| Formula | Space group | Case | Method | Remark | Result |
|---|---|---|---|---|---|
| Ba3MgSb2O9 | P63/mmc | Ni on Mg's site, in the growth that favours it most | r2SCAN with HSE06 band edges | - | formation energy at the VBM for charge state 0 0.08 eV; formation energy at the VBM for charge state -1 4.74 eV; formation energy at the VBM for charge state -3 13.86 eV; formation energy at the VBM for charge state -4 17.99 eV |
| monoclinic BaP₃ | No. 12 | arsenic replacing phosphorus, Wyckoff position 8j (0.08, 0.27, 0.71), chemical potential limit giving the lowest defect formation energy | r2SCAN+rVV10 with HSE06 band edges | - | formation energy at the VBM for charge state +2 0.74 eV; formation energy at the VBM for charge state +1 0.32 eV; formation energy at the VBM for charge state 0 0.09 eV |
| Cu2HgGeSe2S2 | C2 | La on Hg's site, in the growth that favours it most | r2SCAN with HSE06 band edges | - | formation energy at the VBM for charge state +1 0.93 eV; formation energy at the VBM for charge state 0 1.69 eV |
| orthorhombic K₂AlF₅·H₂O | No. 63 | silicon replacing aluminum, at the allowed chemical potentials that minimize its formation energy | r2SCAN with HSE06 band edges | - | formation energy at the VBM for charge state -1 11.12 eV |
| triclinic C₁₆H₁₃ClO₂S | No. 2 | chlorine vacancy, μi fixed by the host's decomposition phases | r2SCAN+rVV10 with HSE06 band edges | further charges may be stable | formation energy at the VBM for charge state 0 1.88 eV; formation energy at the VBM for charge state -1 5.05 eV |
| HgZnSe2 | Pna21 | Se on Zn's site, in the growth that favours it most | r2SCAN+rVV10 with HSE06 band edges | - | formation energy at the VBM for charge state +2 0.77 eV; formation energy at the VBM for charge state +1 1.04 eV; formation energy at the VBM for charge state 0 1.39 eV; formation energy at the VBM for charge state -1 2.59 eV; formation energy at the VBM for charge state -2 3.67 eV |
| tetragonal Ag₂ZnSnTe₄ | No. 82 | lithium replacing zinc, at the allowed chemical potentials that minimize its formation energy | r2SCAN+rVV10 with HSE06 band edges | - | formation energy at the VBM for charge state 0 0.56 eV; formation energy at the VBM for charge state -1 0.60 eV |
| hexagonal molybdenum sulfide selenide | No. 187 | manganese replacing molybdenum, 1d site at (1/3, 2/3, 0.5), at the chemical potential limit minimizing the defect formation energy | r2SCAN+rVV10 with HSE06 band edges | - | formation energy at the VBM for charge state 0 1.36 eV; formation energy at the VBM for charge state -1 2.48 eV |